Ag3 Cr1 O4 Rb2 (Ibam, #72) by PBE+U => unit cell volume (Z = 4) 826.8 Å³, volume per atom 20.67 Å³
ZnGeSe2 (R-3m) by PBEsol => unit cell volume (hexagonal axes, 12 atoms) 238.0 Å³